First-principles data

- Co2Ta2O7 (cobalt tantalum oxide) [C2/m, no. 12]: hybrid DFT (HSE06) sizes of the largest moments within atomic spheres (Co) 2.61 μB
- SrAl2O4 (strontium aluminum oxide) [P6_3, no. 173], H in an interstitial position, at the chemical potential limit most favorable to the defect: r2SCAN with HSE06 band edges formation energy with Fermi level at valence band top (charge +1) -1.93 eV, formation energy with Fermi level at valence band top (charge 0) 2.97 eV, formation energy with Fermi level at valence band top (charge -1) 5.92 eV
- CuAgSiSe3 [P21]: hybrid DFT (HSE06) energy of formation -0.39 eV per atom
- W2BC2 [Imm2, no. 44]: DFT (PBEsol) energy of formation 0.38 eV per atom
- AlTa3P6O24 [R3, no. 146], absolute temperature 300 K: DFT (r2SCAN) cubic forces at classical thermal displacements percent of harmonic 13
- Tl4LaY3Te8 [R-3m]: r2SCAN+rVV10 field gradient Vzz (La) 0.82 ×10²¹ V/m², field gradient's asymmetry (La) 0.00, quadrupole coupling size (La) 4.09 MHz, highest NQR line (La) 0.877 MHz, field gradient Vzz (Y) -0.65 ×10²¹ V/m², field gradient's asymmetry (Y) 0.17
- chalcopyrite LiGaTe2 [I-42d]: r2SCAN+rVV10 shear modulus 14.3 GPa, Young's modulus 37.3 GPa, Poisson ratio 0.30, density 4.67 g/cm³, hydrostatic bulk modulus 31.3 GPa, universal anisotropy index 0.99
- Sn2AlNbO6 [Pmm2]: DFT (PBEsol) (remark: doubtful: it relaxed to a cell whose proportions differ from the given one's by over 8%) lowest optical phonon at the zone centre (negative if imaginary) -107.1 cm⁻¹, mean electronic relative permittivity 6.990, long-wavelength refractive index (mean over directions) 2.644